First-principles data

compound & space group & system & functional & result \\
\hline
orthorhombic Cs$_{2}$Be$_{3}$S$_{4}$ & #72 & - & DFT-r2SCAN & energy above hull 3 meV/atom; cohesive energy 4.02 eV/atom; density 3.58 g/cm³ \\
orthorhombic Mn$_{2}$Si$_{13}$C$_{11}$N$_{4}$ & #36 & - & DFT-r2SCAN & net magnetic moment 0.00 μB per atom \\
TaRuIrRh & Pmmm & on the lattice of TaRuIrCo & DFT-PBEsol & resistivity at 300 K 7.8 μΩ cm \\
tetragonal NaBZrO$_{4}$ & #82 & - & LDA+U & mean electron effective mass 0.69 electron masses \\